At the r2SCAN meta-GGA level, the barium tungsten oxide BaWO4 [P21/c, no. 14] (temperature: 300 K) shows a frequency below which phonons contribute 50% of κ_L in 100 nm grains of 45 cm^-1 and a frequency below which phonons contribute 90% of κ_L in 100 nm grains of 339 cm^-1. According to r2SCAN meta-GGA, BaSi6N8 [Imm2, no. 44] (temperature: 300 K) has a frequency below which phonons contribute 50% of κ_L in 100 nm grains of 248 cm^-1 and a frequency below which phonons contribute 90% of κ_L in 100 nm grains of 443 cm^-1.